When ZnIn3PTeSe3 (P1) is calculated with PBEsol, the unit-cell volume is 248.1 Å³ and the number of formula units Z is 1.

We ran r²SCAN on Ba2NiPtN2 (P42/mnm) and found that its unit cell volume (Z = 2) is 236.6 Å³.

When BiO (R-3m) is calculated with r²SCAN+rVV10, the cell volume (hexagonal axes, Z = 6) is 237.1 Å³ and the volume per atom is 19.76 Å³.

When Zn2STe (I-42d, no. 122) is calculated with r²SCAN, the volume of the conventional unit cell (16 atoms) is 378.9 Å³ and the volume per atom is 23.68 Å³.

When BaCa(CO3)2 (R-3c, no. 167) is calculated with PBE0, the volume of the unit cell (hexagonal axes) is 861.0 Å³ and the number of atoms in the cell is 60.

When intermetallic WCu7 (I4/mmm, no. 139) is calculated with EAM (force field), the volume of the unit cell (Z = 2) is 210.3 Å³.

When Pd(BF4)F (P-1, no. 2) is calculated with r²SCAN, the volume of the unit cell is 172.5 Å³, the number of atoms in the cell is 14 and the volume per atom is 12.32 Å³.

We ran MACE-MPA-0 (machine-learned potential) on intermetallic LaLuScCu3 (I4/mmm, no. 139) and found that its unit cell volume is 489.0 Å³ and its number of atoms in the cell is 24.

When In3Au5O4 (C2/m) is calculated with PBEsol, the unit cell volume is 457.0 Å³, the number of formula units Z is 2 and the volume per atom is 19.04 Å³.

When VPd3Cu2 (P4/mmm) is calculated with r²SCAN, the cell volume is 80.82 Å³, the number of atoms in the cell is 6 and the volume per atom is 13.47 Å³.

When intermetallic Zr3W (Pm-3n, no. 223) is calculated with TM, the unit cell volume (Z = 2) is 163.1 Å³.

We ran PBE on TiIrSi2 (Pmc21) and found that its volume of the conventional unit cell (Z = 2) is 114.8 Å³.

When RbO3Cl (R3m, no. 160) is calculated with PBE, the unit cell volume (hexagonal axes) is 293.7 Å³ and the number of formula units Z is 3.

When BaZrO3 (barium zirconium oxide) (P6_3/mmc, no. 194) is calculated with PET-OMat-S (machine-learned potential), the volume of the unit cell (30 atoms) is 473.9 Å³.

When LuWAs3 (R-3c) is calculated with PET-MAD-S 1.6 (machine-learned potential), the unit cell volume (hexagonal axes, Z = 6) is 627.5 Å³.

When ZnGa2SiAs2P2 (Fmm2, no. 42) is calculated with LDA, the unit cell volume is 649.7 Å³, the number of formula units Z is 4 and the volume per atom is 20.30 Å³.

When Cr4AgZnSe8 (chromium silver zinc selenide) (F-43m, no. 216) is calculated with HSE06, the cell volume is 1201 Å³ and the number of atoms in the cell is 56.

We ran PBEsol on intermetallic V8Ta (I4/mmm, no. 139) and found that its cell volume V (Z = 2) is 245.0 Å³.

We ran PET-OMat-S (machine-learned potential) on Cd2Zn5S5Te2 (R3m, no. 160) and found that its cell volume (hexagonal axes, 42 atoms) is 1028 Å³ and its volume per atom is 24.48 Å³.

We ran SevenNet-0 (machine-learned potential) on PtPdAgSb (platinum palladium silver antimonide) (F-43m, no. 216) and found that its unit-cell volume (16 atoms) is 282.4 Å³ and its volume per atom is 17.65 Å³.

When LaCoIrGe2 (lanthanum cobalt iridium germanide) (I-4m2, no. 119) is calculated with LAK, the unit cell volume is 185.9 Å³ and the number of atoms in the cell is 10.

When NaLiCaZrF8 (C2, no. 5) is calculated with HSE06, the cell volume is 297.4 Å³ and the number of formula units Z is 2.

When Ba2SrRuO6 (barium strontium ruthenium oxide) (R-3, no. 148) is calculated with HSE06 (remark: not the ground state), the conventional cell volume (hexagonal axes, Z = 3) is 463.7 Å³.

We ran r²SCAN on MgAl2O4 (Cmcm) and found that its cell volume V is 238.6 Å³, its number of formula units Z is 4 and its volume per atom is 8.520 Å³.

When intermetallic TiCo6Pt5 (Cmmm, no. 65) is calculated with PBEsol, the unit cell volume (Z = 2) is 306.7 Å³ and the volume per atom is 12.78 Å³.

We ran r²SCAN on Ga2B2As3Sb (Cm, no. 8) and found that its volume of the conventional unit cell (16 atoms) is 305.8 Å³.

We ran r²SCAN on Gd3AuO6 (gadolinium gold oxide) (P-1, no. 2) and found that its conventional cell volume is 140.9 Å³ and its number of atoms in the cell is 10.

When Pb2HfO4 (lead hafnium oxide) (P2_1/c, no. 14) is calculated with PBE, the conventional cell volume (Z = 2) is 272.9 Å³.

When B2AlP2Sb (I-4m2) is calculated with PBEsol, the unit cell volume (12 atoms) is 197.8 Å³.

When RbMn4As3 (rubidium manganese arsenide) (P4/mmm, no. 123) is calculated with PBE, the volume of the conventional unit cell (Z = 1) is 172.8 Å³.

We ran r²SCAN on Bi3ZrIr4O14 (bismuth zirconium iridium oxide) (R-3m, no. 166) and found that its cell volume (hexagonal axes) is 803.2 Å³ and its number of atoms in the cell is 66.

We ran r²SCAN on Sc2Zr2Co2In5 (P2/m) and found that its unit cell volume (Z = 1) is 223.7 Å³.